Computed values

| Compound | Space group | Case | Theory | Remark | Result |
|---|---|---|---|---|---|
| (010) FePt5 surface | Cmmm | - | r²SCAN+rVV10 | - | surface energy γ 2.28 J/m2 |
| Ti3Ru4Al | Fmmm | - | PBEsol+DMFT | - | largest persistent d-electron local moment in the paramagnet 0.039 Bohr magnetons; largest instantaneous d-electron local moment 1.544 Bohr magnetons; quasiparticle mass enhancement factor m*/mb 1.098 |
| CoAl2 | P4/mmm | - | SG4 | - | transverse sound velocity vt of the polycrystalline aggregate 4.306 km s⁻¹; ΘD (elastic) 582.9 K |
| Li2MnSiO4(O2) | P21/m | - | HSE | - | calculated direct band gap 2.67 eV |
| Sc7Tl3 | Immm | - | the RPA on formation and cohesion (on r²SCAN's orbitals) | - | atomisation energy per atom within the random phase approximation (RPA) 3.64 eV atom⁻¹; random-phase-approximation (RPA) formation energy -0.22 eV atom⁻¹ |
| Fr2NbI2Br4 | I4/mmm | - | r²SCAN+rVV10 | - | Nb-projected spin moment magnitude from a calculation with spin-orbit coupling 0.68 Bohr magnetons; spin contribution to the total magnetic moment with SOC 1.00 μB per formula unit |
| AuInAl | P4/nmm | - | r²SCAN | - | plasma frequency 7.31 eV; RMS Fermi velocity 12.2 ×10⁵ m/s; λ × ρ0 11.8 ×10⁻¹⁶ Ω m²; lowest Drude plasma frequency 6.76 eV; max. plasma freq. 7.57 eV; resistivity × MFP along the best axis 11.1 ×10⁻¹⁶ Ω m² |
| Au2GaAlO4 | Pmma | - | GGA-PBEsol | doubtful: the gap is so narrow that the bands may be inverted | direction-averaged hole mass mh (harmonic mean) 0.705 m_e |
| Mg3Sc4Hf | P4/mmm | - | r²SCAN | - | ρab (phonon-limited, 300 K) 35.61 μΩ-cm; phonon contribution to the c-axis resistivity at room temperature 125.3 μΩ-cm; total EPC strength λ 0.429; electron mean free path λ (300 K) 5.141 nm |
| Cu2MgSiTe4 | I-42m | substitutional phosphorus impurity at the silicon site, growth conditions giving the lowest defect formation energy | r²SCAN+rVV10 with HSE06 band edges | - | formation energy at the VBM for charge state +1 1.17 eV; formation energy at the VBM for charge state 0 1.83 eV; formation energy at the VBM for charge state -1 2.94 eV |
| tetragonal SmSF(001)/cubic GaP(100) heterostructure | - | - | r²SCAN+rVV10 with HSE06 band edges | 4f levels left out | valence band discontinuity ΔEv (positive if higher in SmSF) -1.88 eV; conduction band discontinuity ΔEc (positive if higher in SmSF) -2.06 eV |
| Y6FeSn2 | P-62m | - | r²SCAN | - | ρλ product along the least favorable axis 114 ×10⁻¹⁶ Ω m²; degree of spin polarization of the current 13 % |
| K2RhBr2Cl4 | I4/mmm | - | r²SCAN+rVV10 | - | electric field gradient Vzz at K -0.09 ×10²¹ V/m²; quadrupole asymmetry parameter for potassium 0.04; K quadrupolar coupling constant CQ (absolute value) 0.126 MHz; highest ν_NQR(K) 0.063 MHz; electric field gradient Vzz at Rh 9.14 ×10²¹ V/m²; quadrupole asymmetry parameter for rhodium 0.02 |
| (010) ordered Cd0.5Zn0.5S surface | Pmc21 | film thickness 6.9 Å | HISS | - | calculated smallest valence-to-conduction band gap at the same k-point 3.489 eV |
| GdCuSnSe2S | Cmcm | - | r²SCAN | - | electric field gradient Vzz at Gd -5.45 ×10²¹ V/m²; quadrupole asymmetry parameter for gadolinium 0.25; Gd quadrupolar coupling constant CQ (absolute value) 167 MHz; highest ν_NQR(Gd) 84.5 MHz; electric field gradient Vzz at Cu 0.74 ×10²¹ V/m²; quadrupole asymmetry parameter for copper 0.34 |
| Ba2FeN2 | C2/m | - | r²SCAN | - | atomic volume 21.2 Å^3/atom |
| CsGd2CuSeS3 | Cmcm | - | r²SCAN+rVV10 | - | E(VB) − E(VB−1) in the spin channel of the valence-band maximum 0.00 eV |
| KCrP2Se2S5 | C2 | - | r²SCAN+rVV10 | - | n-type DOS effective mass 5.6 m_e; effective DOS Nc (T = 300 K) 3.3e+20 cm^-3; separation between the lowest conduction band and the next one of the same spin 0.07 eV; hole effective mass 3.1 m_e; valence-band density-of-states effective mass 3.3 m_e; Nv at room temperature 1.5e+20 cm^-3 |
| TiHgS2 | R-3m | - | PET-OMAD-S (machine-learned potential) | - | C44 3.72 GPa; Poisson's ratio (Hill) 0.336 |
| Ba3ZrSn2O9 | P-3m1 | holes | r²SCAN with spin–orbit coupling | - | maximum S²σ/τ at room temperature 33 ×10¹⁰ W/(m K² s); maximum S²σ/τ at 600 K 54 ×10¹⁰ W/(m K² s); maximum S²σ/τ at 900 K 62 ×10¹⁰ W/(m K² s) |
| Rb2Bi2(SeO3)3F2 | Cm | oxygen-on-fluorine antisite defect | r²SCAN with HSE06 band edges | further charges may be stable | number of singly occupied orbitals in the 0 charge state 1; number of singly occupied orbitals in the -1 charge state 0.00 |
| VNiRh6 | I4/mmm | - | r²SCAN | - | real permittivity ε′ at 633 nm -27; ε2 at 633 nm 40 |
| TiPdPtIn | F-43m | - | r²SCAN | - | lightness (L*) 73; CIE 1976 a* coordinate 3; CIE b* 8; chroma C* 8 |
| La2Rh3Ga2 | Cmcm | - | r²SCAN | - | imaginary part of the interband dielectric function at 0.5 eV 53; imaginary part of the interband dielectric function at 0.75 eV 42; imaginary part of the interband dielectric function at 1 eV 37; imaginary part of the interband dielectric function at 1.25 eV 35; imaginary part of the interband dielectric function at 1.5 eV 32; imaginary part of the interband dielectric function at 2 eV 23 |
| ZnAlCrO4 | P4122 | - | r²SCAN | - | maximum local magnetic moment 2.41 Bohr magnetons; saturation magnetization 0.00 T; energy change from FM to the most stable non-FM ordering -24 meV per magnetic atom |
| NiSnTeO6 | P-31c | - | r²SCAN+U | - | average QTAIM charge of Ni 1.44 e; average QTAIM charge of Sn 2.57 e; average QTAIM charge of Te 3.41 e; average QTAIM charge of O -1.24 e |
| Cu2CoSn | F-43m | - | AM05 | - | D(E) averaged from about 0.2 eV below to about 0.2 eV above EF 0.702 states/eV per atom; average band velocity magnitude at EF 4.594 10⁵ m/s |
| NbRuIn2Sn3 | Fmm2 | - | r²SCAN | - | calculated band-gap energy 0.00 eV |
| Au2ZnSiSe2Te2 | C2 | - | GGA-PBEsol | - | lowest optical phonon frequency at Γ (imaginary shown as negative) 34.64 cm⁻¹; relative permittivity εr (electronic contribution, averaged over directions) 12.23; directionally averaged long-wavelength refractive index 3.498 |
| Dy2Al3Si2 | C2/m | - | r²SCAN | - | electrical resistivity at 300 K 16.0 μΩ-cm |
| Ca3(PO4)2 | R-3m | N on O's site, site 18h at 0.16 0.84 0.57, in the growth that favours it most | r²SCAN with HSE06 band edges | further charges may be stable | formation energy at the VBM for charge state +3 -1.87 eV; formation energy at the VBM for charge state +2 -0.68 eV; formation energy at the VBM for charge state 0 2.26 eV; formation energy at the VBM for charge state -1 4.86 eV |
| NaAgS | P4/nmm | - | HSE | - | calculated band-gap energy 1.27 eV |